La2PtAg [P21/m] by r2SCAN -> unscreened plasma frequency 3.71 eV, root-mean-square Fermi velocity 4.10 ×10⁵ m/s, interconnect figure of merit ρλ 15.8 ×10⁻¹⁶ Ω m², ħω_p,min 2.96 eV, maximum plasma energy ħω_p 4.29 eV, product of bulk resistivity and mean free path (ρ0λ) along the optimal axis 12.0 ×10⁻¹⁶ Ω m²
Zn₅Rh₆Mn [Cmmm] by r2SCAN -> unscreened plasma frequency 3.59 eV, root-mean-square Fermi velocity 3.53 ×10⁵ m/s, interconnect figure of merit ρλ 14.9 ×10⁻¹⁶ Ω m², ħω_p,min 3.22 eV, maximum plasma energy ħω_p 4.14 eV, product of bulk resistivity and mean free path (ρ0λ) along the optimal axis 11.2 ×10⁻¹⁶ Ω m²